Calculated properties

According to r2SCAN+rVV10, TiNbCo10 in C2/m (remark: doubtful; another spin order may be lower) has a net magnetic moment of 13.60 μB per formula unit. At the r2SCAN+rVV10 level, CuAlGe2As4 in I-4, tetragonal shows a net magnetic moment per formula unit of 0.00 μB.